Computed values

Rb2LiNd(BO3)2 [Pbcm] | r²SCAN (remark: 4f levels left out) | distance to the convex hull: 0.0 meV atom⁻¹ | calculated density: 4.18 g/cm^3
C4H2N3O4Rb [P2_1/c, no. 14] | r2SCAN+rVV10 | avg. Bader vol. (Rb): 26.0 Å3 | avg. Bader vol. (C): 6.3 Å3 | avg. Bader vol. (O): 16.1 Å3 | avg. Bader vol. (N): 12.6 Å3 | avg. Bader vol. (H): 1.6 Å3
La3CrAl3Ge2 [P-62m] | r²SCAN | La 5d projected DOS at the Fermi level (states/eV per La atom): 0.32 | La 4f projected DOS at the Fermi level (states/eV per La atom): 0.033 | Cr 3d projected DOS at the Fermi level (states/eV per Cr atom): 0.32 | Al 3p projected DOS at the Fermi level (states/eV per Al atom): 0.10 | Ge 4s projected DOS at the Fermi level (states/eV per Ge atom): 0.009 | Ge 4p projected DOS at the Fermi level (states/eV per Ge atom): 0.069
SnRu [Pm-3m, no. 221] | r²SCAN | calculated density: 11.06 g/cm^3 | average nearest-neighbor distance: 2.778 Å | length of lattice vector a: 3.208 Å | mean bond length between the Sn site and its 8 nearest neighbours: 2.778 Å
NbAcO4 [Cc, no. 9] | HSE06 | atomic volume: 14.2 A^3/atom
AlSr2Ba [P4/mmm, no. 123] | r²SCAN | Sr–Al nearest-neighbor distance: 3.44 Å | shortest Ba–Ba bond length: 4.04 Å
amorphous Zr2Al2O7, Pb on Al's site, mean over sites | HSE06 (remark: this method missed its lab check; a learned potential made the glass) | vertical (Franck–Condon) +1 → 0 transition level above the VBM: 4.13 eV | vertical defect level below Ec, charge state +1 to 0: 1.14 eV | vertical (Franck–Condon) 0 → +1 transition level above the VBM: 1.01 eV | vertical defect level below Ec, charge state 0 to +1: 4.26 eV | vertical (Franck–Condon) 0 → -1 transition level above the VBM: 3.30 eV | vertical defect level below Ec, charge state 0 to -1: 1.97 eV
amorphous Co0.72B0.09P0.19 | r²SCAN (remark: a learned potential made the glass) | mass density (ρ): 7.86 g/cm^3